First-principles data

compound, space group, system, functional, remark, result
MgSeO4 (magnesium selenate), "Cmcm, no. 63", "F replacing O, Wyckoff position 8f (0, 0.24, 0.04)", HSE, -, transition level above valence band (+1/0) 2.64 eV; transition level below conduction band (+1/0) 2.70 eV; transition level above valence band (0/-1) 2.77 eV; transition level below conduction band (0/-1) 2.57 eV
FeCuAl2, P4/mmm, -, r²SCAN, -, resistivity times mean free path along worst axis 13.7 ×10⁻¹⁶ Ω m²
InGa7O12, "P-1, no. 2", T = 600 K, r²SCAN, -, median free path (heat carriers) 44 nm; median speed (heat carriers) 3.4 km/s; median lifetime (heat carriers) 9.4 ps
Mg5S4Te, "I-4, no. 82", -, LDA, -, volume 24 Å³/atom
Sc2CBr2, "R-3m, no. 166", -, HSE06+D3, -, formation energy -1.5 eV/atom
MnNi12Sb3, "P4/mmm, no. 123", -, r²SCAN, -, volume 12 Å³/atom
LaGaTeO6, P-31c, -, r²SCAN, -, static dielectric constant 14
Fe2O(CO3)2, "C2/c, no. 15", -, r²SCAN+U+rVV10, -, mean electron effective mass 20.00 m_e
In5As3S3, Pmm2, -, perturbation theory (r²SCAN), -, "electronic permittivity, as AMSET was given it 8.1"
β-K2Hg3Ge2S8, -, -, r²SCAN+rVV10 and r²SCAN, -, elastic constant (C46) 0.1 GPa
Sr3Rh8B6, "Fmmm, no. 69", -, r²SCAN, -, mean interband ε2 from 800 to 2500 nm 23
Rb2KTcO4, "I-4, no. 82", "(100) face, 15.8 Å thin film", WC, -, surface ionization energy 2.5 eV
HgSn3TeSe3, "Amm2, no. 38", -, MS-PBEl, -, density of states within about 0.2 eV of the Fermi level 0.276 states/eV per atom
Sc3Sn5, P-62m, -, MS2, -, density of states within about 0.4 eV of the Fermi level 0.747 states/eV per atom
Ba2MgCu3Sn4, "P-4m2, no. 115", -, r²SCAN, -, resistivity times mean free path along worst axis 32.5 ×10⁻¹⁶ Ω m²
SrCu2Sb2, "P4/nmm, no. 129", -, r²SCAN, -, mean phonon frequency (Sr) 99 cm-1; mean phonon frequency (Cu) 114 cm-1; mean phonon frequency (Sb) 114 cm-1
Fe3GaGe2, P6/mmm, -, r²SCAN, -, colour CIELAB (L*) 78; colour CIELAB (a*) -1; colour CIELAB (b*) 4; colour CIELAB (C*) 4
CuAl0.875Ga0.125S2, I-42d, random alloy, HSE, -, "gaps to the conduction edge at other points (zone-boundary point k = (0, 0, 1)) 3.27 eV"
SnZnO2, "P21/m, no. 11", P = 15 GPa, rev-vdW-DF2, -, volume 13 Å³/atom
Ba2GaSbN, "P21/m, no. 11", -, r²SCAN+rVV10, -, reflectance (450 nm) 35 %; reflectance (550 nm) 31 %; reflectance (633 nm) 30 %; reflectance (650 nm) 30 %
SrSnV2O8, "C2/c, no. 15", antisite Sn on the vanadium sublattice, r²SCAN with HSE06 band edges, -, zero phonon line (electron capture at charge 0) 3.08 eV; relaxation energy (electron capture at charge 0) 1.20 eV; mean phonon energy (electron capture at charge 0) 57 meV; classical barrier to nonradiative capture (electron capture at charge 0) 0.73 eV; emission peak if radiative (electron capture at charge 0) 1.88 eV; emission width at 300 K (electron capture at charge 0) 0.69 eV
ThIrSi3, I4mm, -, r²SCAN, -, colour CIELAB (L*) 77; colour CIELAB (a*) -1; colour CIELAB (b*) 2; colour CIELAB (C*) 2
Pca21 ZrO2(100) on Im-3m Ta(100), -, -, r²SCAN+rVV10, an idealized interface; this method failed its lab check, inverse interface capacitance with frozen ions -2.3 m²/F; added equivalent oxide thickness with frozen ions -0.8 Å
MgMnV4O12, "C2, no. 5", -, r²SCAN+U, -, mean spins with what they induce (Mn) 5 μB